Zr2Pt2GaBi in I-42d, #122, Sn_Bi, in the growth that favours it most; r²SCAN with HSE06 band edges; formation energy with Fermi level at valence band top (charge 0) 0.62 eV; formation energy with Fermi level at valence band top (charge -1) 0.66 eV
Hf7Bi in I4/mmm, #139; r2SCAN; reflectance (450 nm) 49 %; reflectance (550 nm) 50 %; reflectance (633 nm) 52 %; reflectance (650 nm) 53 %
Cu2As2O7 in C2/c, double counting: following, bands: r2scan, kelvin: 600; r²SCAN+DMFT at 600 K; magnetic ions' share of the states at the poorer edge of the gap by DMFT, taken as 0 if there is no gap or a wide band sets it 49 %
SnAgSb in P4/nmm, #129; PET-OMat-S (machine-learned potential); lowest optical phonon at the zone centre (negative if imaginary) 13.82 cm⁻¹